Task: estimate the r2SCAN result for V2MoRu [Fm-3m].
Answer: volume-normalized absorption cross section of a small nanosphere in water (400–700 nm) 7.4 μm²/μm³ and volume-normalized absorption cross section of a small nanosphere in water (700–1350 nm) 3.1 μm²/μm³

Task: estimate the r2SCAN result for HfZrS [P3m1].
Answer: volume-normalized absorption cross section of a small nanosphere in water (400–700 nm) 14 μm²/μm³ and volume-normalized absorption cross section of a small nanosphere in water (700–1350 nm) 5.2 μm²/μm³

Task: estimate the r2SCAN result for beta-BaZn₂As₂ [I4/mmm].
Answer: volume-normalized absorption cross section of a small nanosphere in water (400–700 nm) 4.2 μm²/μm³ and volume-normalized absorption cross section of a small nanosphere in water (700–1350 nm) 0.73 μm²/μm³

Q: What does r2SCAN give for Hf₂CoAl₈ [P4/mmm]?
A: The volume-normalized absorption cross section of a small nanosphere in water (400–700 nm) is 13 μm²/μm³ and the volume-normalized absorption cross section of a small nanosphere in water (700–1350 nm) is 5.7 μm²/μm³.

Task: estimate the r2SCAN+rVV10 result for Sr2GaBiP [P21/m].
Answer: volume-normalized absorption cross section of a small nanosphere in water (400–700 nm) 12 μm²/μm³ and volume-normalized absorption cross section of a small nanosphere in water (700–1350 nm) 4.6 μm²/μm³

Q: What does r2SCAN give for ScMgPt₅Si₂ [P4/mmm]?
A: The volume-normalized absorption cross section of a small nanosphere in water (400–700 nm) is 17 μm²/μm³ and the volume-normalized absorption cross section of a small nanosphere in water (700–1350 nm) is 3.2 μm²/μm³.

Q: What does r2SCAN give for HfTiIr₆ [P4/mmm]?
A: The volume-normalized absorption cross section of a small nanosphere in water (400–700 nm) is 7.6 μm²/μm³ and the volume-normalized absorption cross section of a small nanosphere in water (700–1350 nm) is 5.1 μm²/μm³.

Task: estimate the r2SCAN+rVV10 result for LaCu₂Sb₂O₄Se₂ [I4/mmm].
Answer: volume-normalized absorption cross section of a small nanosphere in water (400–700 nm) 9.0 μm²/μm³ and volume-normalized absorption cross section of a small nanosphere in water (700–1350 nm) 9.8 μm²/μm³

Q: What does r2SCAN give for Sc5Rh2Pt [I4/mcm]?
A: The volume-normalized absorption cross section of a small nanosphere in water (400–700 nm) is 15 μm²/μm³ and the volume-normalized absorption cross section of a small nanosphere in water (700–1350 nm) is 5.3 μm²/μm³.

Task: estimate the r2SCAN result for Hf₃IrCu₂Al₃ [P-62m].
Answer: volume-normalized absorption cross section of a small nanosphere in water (400–700 nm) 15 μm²/μm³ and volume-normalized absorption cross section of a small nanosphere in water (700–1350 nm) 5.8 μm²/μm³

Q: What does r2SCAN give for Mg₂CuZn [Cmcm]?
A: The volume-normalized absorption cross section of a small nanosphere in water (400–700 nm) is 9.7 μm²/μm³ and the volume-normalized absorption cross section of a small nanosphere in water (700–1350 nm) is 1.7 μm²/μm³.

Task: estimate the r2SCAN result for Ca4AuZn3 [Pmm2].
Answer: volume-normalized absorption cross section of a small nanosphere in water (400–700 nm) 43 μm²/μm³ and volume-normalized absorption cross section of a small nanosphere in water (700–1350 nm) 4.4 μm²/μm³